Computed values

compound, space group, functional, average interband contribution to Im(ε) in the 800–2500 nm range
Hf6CoSi2, P-62m, r²SCAN, 32
rhombohedral ZrTaMn4, "R3m, no. 160", r²SCAN, 36
orthorhombic MgCoGa4, "Pmma, no. 51", r²SCAN, 29
cubic ZnGa5O8, "F-43m, no. 216", r²SCAN, 1.8
Hf3Rh2Si3, Cmcm, r²SCAN, 24
orthorhombic Lu2ReC2, "Pnma, no. 62", r²SCAN, 17
tetragonal Sc2HfAl9, "P4/mmm, no. 123", r²SCAN, 24
orthorhombic Ca2AgSi3, "Fddd, no. 70", r²SCAN, 14